formula, space group, functional, result
CsGdZnO3, Cmcm, r2SCAN, hole mass (along a) 2.5 m_e; hole mass (along c) 5.8 m_e; hole mass (along b) 26 m_e
MnGaICl4, C2/m, r2SCAN+U+rVV10, hole mass (along a) 2.3 m_e; hole mass (along b) 7.5 m_e
Ir2S3, Pbcn, r2SCAN, hole mass (along c) 0.52 m_e; hole mass (along b) 1.6 m_e; hole mass (along a) 2.1 m_e
Ca₂NbMoO₆, P2₁/c, r2SCAN+U, hole mass (along b) 2.0 m_e; hole mass (at 2° from a) 3.4 m_e; hole mass (at 2° from the normal to the ab plane) 30 m_e